{"compound": "VP4(001) surface", "space_group": "C2/c", "system": "10.8 Å thin film", "method": "PBEsol+DMFT", "electronic specific heat coefficient [mJ/(mol K²)]": 12.415}
{"compound": "Cu2CdGeSe4", "space_group": "Pmn21", "method": "r²SCAN", "vib. entropy (50 K) [J/(mol K)]": 48.0, "vib. entropy (100 K) [J/(mol K)]": 122.4, "vib. entropy (200 K) [J/(mol K)]": 235.2, "vib. entropy (298 K) [J/(mol K)]": 309.6, "vib. entropy (600 K) [J/(mol K)]": 445.6, "vib. entropy (1000 K) [J/(mol K)]": 546.4}